First-principles data

InNi$_4$U (F$\bar{4}$3m) by r²SCAN => unit cell volume 343.7 Å³, number of formula units Z 4
C$_4$H$_{12}$CuN$_2$O$_6$ (C2/c) by r2SCAN+D3(BJ) => unit cell volume 795.9 Å³, number of atoms in the cell 100
Cd$_2$Be$_2$Se$_3$S (Cm) by GGA-PBEsol => unit cell volume 335.7 Å³, number of atoms in the cell 16
Eu$_2$SiSe$_4$ (P2$_1$/m) by r2SCAN+rVV10 => unit cell volume 369.9 Å³, number of atoms in the cell 14, volume per atom 26.42 Å³
Al$_3$InSb$_4$ (P$\bar{4}$3m) by GGA-PBEsol => unit cell volume 243.4 Å³, number of formula units Z 1, volume per atom 30.42 Å³
ZnSr (Pnma) by PET-MAD-S 1.6 (machine-learned potential) => unit cell volume (8 atoms) 249.6 Å³
Ca$_3$Sr$_3$As$_4$P$_2$ (P$\bar{6}$2m) by TM => unit cell volume 328.3 Å³, number of formula units Z 1
ZnCdPb2O4 (I4mm) by r2SCAN+rVV10 => unit cell volume 826.2 Å³, number of formula units Z 6
NiScP (F$\bar{4}$3m) by r²SCAN => unit cell volume 180.9 Å³, number of formula units Z 4
GdPb$_{14}$NaTe$_{24}$ (P1) by r2SCANh => unit cell volume (Z = 1) 1394 Å³, volume per atom 34.84 Å³
InCdCo$_4$Ge$_4$ (C2/m) by GGA-PBEsol => unit cell volume (Z = 2) 295.8 Å³
Ti2CoSi2 (P4/mbm) by optB88-vdW => unit cell volume (10 atoms) 138.3 Å³, volume per atom 13.83 Å³